According to GFN1-xTB (tight binding), 3R-WSe$_{2}$ (R3m) (remark: doubtful: it relaxed to a cell whose proportions differ from the given one's by over 8%) has a unit cell volume (hexagonal axes, Z = 3) of 168.7 Å³.
At the PET-OMat-S (machine-learned potential) level, HfZrCo$_{6}$B (P4mm) shows a volume of the unit cell (9 atoms) of 108.3 Å³ and a volume per atom of 12.03 Å³.
According to PET-OMAD-S (machine-learned potential), InGaAl2B2Sb6 (C2) has a volume of the unit cell (24 atoms) of 616.5 Å³.
At the GFN1-xTB (tight binding) level, Ga$_{3}$Al$_{3}$As$_{5}$Sb (Cm) shows a cell volume (Z = 2) of 564.9 Å³ and a volume per atom of 23.54 Å³.
At the DFT-LDA level, Ge3C (R-3m) shows a conventional cell volume (hexagonal axes) of 393.7 Å³, a number of atoms in the cell of 24 and a volume per atom of 16.41 Å³.
At the DFT-LDA level, CsCl-type TiOs shows a unit cell volume of 28.01 Å³ and a number of formula units Z of 1.
According to GGA-PBEsol, VRuSi (F$\bar{4}$3m) has a cell volume (12 atoms) of 181.2 Å³.
At the PET-OMat-S (machine-learned potential) level, TaW$_{2}$N$_{3}$ (R32) shows a unit cell volume (hexagonal axes, 18 atoms) of 190.6 Å³.
According to PBE+D3(BJ), BiSb$_{3}$Se$_{2}$TeS$_{3}$ (Cm) has a unit-cell volume of 524.8 Å³, a number of atoms in the cell of 20 and a volume per atom of 26.24 Å³.
According to r2SCAN meta-GGA, KAgZnS$_{2}$ (P2/c) has a cell volume V (Z = 2) of 243.6 Å³.
According to HSE06 hybrid DFT, AgIn$_{3}$Sb$_{2}$Te$_{2}$ (P$\bar{4}$m2) has a unit-cell volume of 277.4 Å³ and a number of atoms in the cell of 8.
At the r2SCAN+rVV10 level, YNi$_{2}$Ge$_{2}$ (P4/nmm) shows a unit cell volume of 155.9 Å³ and a number of formula units Z of 2.